Calculated properties

When spinel FeSc2S4 is calculated with HSE06, the calculated direct band gap is 2.26 eV.
We ran r2SCAN+rVV10 on monoclinic C4H5CdN2O4P (P21/c) and found that its calculated direct band gap is 2.85 eV.
When orthorhombic C13H16N4O2 (P21212) is calculated with r2SCAN+rVV10, the calculated direct band gap is 3.89 eV.
When calcite CaCO3 is calculated with HSE06, the calculated direct band gap is 7.32 eV and the calculated E_gap with SO coupling is 7.13 eV.
We ran HSE06 on LiErSe2 (R-3m) (remark: 4f levels left out) and found that its calculated direct band gap is 3.73 eV.
We ran r2SCAN+rVV10, corrected for spin-orbit coupling on tetragonal TlInTe2 (I4/mcm) and found that its calculated direct band gap is 0.72 eV.
When monoclinic CsKMgBr4 (P21/m) is calculated with r2SCAN+rVV10, the calculated direct band gap is 4.83 eV.
We ran HSE06 on rhombohedral RbTl2ErBr6 (R3) (remark: 4f levels left out) and found that its calculated direct band gap is 4.99 eV.